Computed values

compound & space group & case & method & κ$_{lat}$ [W/m-K] & isotopically pure lattice thermal conductivity [W/m-K] & lattice contribution to the thermal conductivity with 100 nm grains [W/m-K] & phonon thermal diffusivity D$_{ph}$ [mm²/s] & isochoric heat capacity per unit volume [MJ/(m³ K)] & mode-heat-capacity-weighted average anharmonic linewidth as a percentage of frequency \\
\hline
SrCu$_{2}$(TeO$_{3}$)$_{2}$Cl$_{2}$ & P2$_{1}$ & temp. 600 K & r2SCAN & 0.95 & 0.95 & 0.87 & 0.41 & 2.34 & 5.4 \\